Calculated properties

| formula | symmetry | case | functional | result |
|---|---|---|---|---|
| PuNaRb₂Br₆ | P2₁/c | - | r2SCAN+rVV10 | elastic constant (C44) 7.9 GPa; elastic constant (C55) 6.7 GPa; elastic constant (C66) 8.0 GPa; elastic constant (C15) 0.9 GPa; elastic constant (C25) 0.3 GPa; elastic constant (C35) 0.9 GPa |
| NiRhRu₄ | P3m1 | at 5 GPa | AM05 | density of states within about 0.2 eV of the Fermi level 1.016 states/eV per atom |